We ran revPBE+D3 on Ca2AlTaO6 (space group P2_1/c) and found that its volume is 11 Å³ per atom.

When InScY4Sb6 (space group Cm) is calculated with HISS, the volume is 35 Å³ per atom.